| formula | symmetry | functional | result |
|---|---|---|---|
| MgNi4Cu | F-43m | r²SCAN | distance to the convex hull 87 meV atom⁻¹; atomization energy per atom 4.03 eV/atom; DOS at the Fermi level 0.65 per eV per atom; bare electronic specific heat coefficient γ 9.12 mJ/(mol K²); mass per unit volume 7.43 g/cm^3 |
| TiPd14Sn | P4/mmm | r²SCAN | distance to the convex hull 35 meV atom⁻¹; atomization energy per atom 4.38 eV/atom; DOS at the Fermi level 0.87 per eV per atom; bare electronic specific heat coefficient γ 32.8 mJ/(mol K²); mass per unit volume 11.34 g/cm^3; formation energy with SOC -0.299 eV/atom |